potassium thioantimonate (space group I-43m) by r²SCAN+rVV10 -> density 2.72 g/cc, ΔE vs. competing phases 6 meV per atom, atomization energy per atom 3.31 eV/atom
PbBrF (space group P4/nmm) by rev-vdW-DF2 -> density 7.59 g/cc, ΔE vs. competing phases -36 meV per atom
IrSeBr (space group F-43m) by r²SCAN+D4 -> density 7.98 g/cc, ΔE vs. competing phases 49 meV per atom
NaNbBr3Cl5 (space group P1) by r²SCAN+rVV10 -> density 3.14 g/cc, ΔE vs. competing phases 29 meV per atom, atomization energy per atom 3.16 eV/atom
CaSiH (space group R-3m) by r²SCAN+rVV10 -> density 2.23 g/cc, atomization energy per atom 3.66 eV/atom, total density of states (TDOS) at E_F 0.157 per eV per atom
Li2RuSbO6 (space group R-3) by DFT (r2SCAN) -> density 5.05 g/cc, ΔE vs. competing phases 24 meV per atom, atomization energy per atom 4.54 eV/atom
scandium oxyiodide (space group Pmmn) by r²SCAN+rVV10 -> density 4.53 g/cc, ΔE vs. competing phases 26 meV per atom, atomization energy per atom 5.65 eV/atom
3R-cuprous ferrite by r²SCAN+rVV10 -> density 5.61 g/cc, ΔE vs. competing phases 41 meV per atom, atomization energy per atom 4.93 eV/atom; vs measured: density = 5.41 g/cm³ (delafossite)
Gd2Mn2I (space group Cmcm) by r²SCAN+rVV10 -> density 7.17 g/cc, atomization energy per atom 3.80 eV/atom, total density of states (TDOS) at E_F 0.59 per eV per atom
potassium calcium carbonate fluoride (space group P-6m2) by DFT (r2SCAN) -> density 2.64 g/cc, ΔE vs. competing phases 0 meV per atom, atomization energy per atom 5.47 eV/atom
alpha-NaVO2 by r²SCAN+U+rVV10 -> density 4.25 g/cc
GdCu2 (space group P6/mmm) by DFT (PBE) -> density 8.29 g/cc, ΔE vs. competing phases 6 meV per atom, atomization energy per atom 3.82 eV/atom, total density of states (TDOS) at E_F 0.61 per eV per atom
MgCo7 (space group Fm-3m) by DFT (r2SCAN) -> density 7.92 g/cc, ΔE vs. competing phases 131 meV per atom, atomization energy per atom 4.22 eV/atom, total density of states (TDOS) at E_F 0.84 per eV per atom
CaHfNi4Si4 (space group P4/mmm) by DFT (r2SCAN) -> density 6.62 g/cc, ΔE vs. competing phases 15 meV per atom, atomization energy per atom 5.27 eV/atom, total density of states (TDOS) at E_F 0.51 per eV per atom
sodium selenide (space group Pnma) by r²SCAN+rVV10 -> density 2.95 g/cc, ΔE vs. competing phases 23 meV per atom, atomization energy per atom 2.89 eV/atom; vs measured: Na2Se (Fm-3m): density = 2.625 g/cm³ (283 K), cohesive energy = 2.72 eV per atom (heats of formation)
InSn (space group Pmmm) by DFT (r2SCAN) -> density 7.14 g/cc, atomization energy per atom 2.76 eV/atom, total density of states (TDOS) at E_F 0.56 per eV per atom
Be2SiSe4 (space group I-4) by DFT (r2SCAN) -> density 4.28 g/cc, ΔE vs. competing phases 56 meV per atom, atomization energy per atom 3.90 eV/atom
ordered Cu2Se0.5S0.5 (space group C2221) by DFT (r2SCAN) -> density 6.53 g/cc, ΔE vs. competing phases 47 meV per atom, atomization energy per atom 3.65 eV/atom
cesium strontium chloride (space group Im-3) by DFT (r2SCAN) -> density 3.02 g/cc, ΔE vs. competing phases 6 meV per atom, atomization energy per atom 3.90 eV/atom
arsenic tritelluride (space group Pnma) by r²SCAN+rVV10 -> density 5.51 g/cc, atomization energy per atom 2.69 eV/atom; vs measured: As2Te3 (C2/m): density = 6 g/cm³ (300 K), cohesive energy = 2.64 eV per atom (heats of formation)
Hg2CdIn (space group C222) by DFT (r2SCAN) -> density 10.35 g/cc, ΔE vs. competing phases 22 meV per atom, atomization energy per atom 1.09 eV/atom, total density of states (TDOS) at E_F 0.326 per eV per atom
Ni2TaTe3 (space group P21/m) by r²SCAN+rVV10 -> density 8.28 g/cc, ΔE vs. competing phases 2 meV per atom, atomization energy per atom 4.66 eV/atom, total density of states (TDOS) at E_F 0.38 per eV per atom
diselenium dibromide (space group P21/c) by r²SCAN+D4 -> density 4.05 g/cc, ΔE vs. competing phases 5 meV per atom
Sr2Rh2Ir3B4 (space group F222) by DFT (r2SCAN) -> density 10.46 g/cc, atomization energy per atom 6.13 eV/atom, total density of states (TDOS) at E_F 0.423 per eV per atom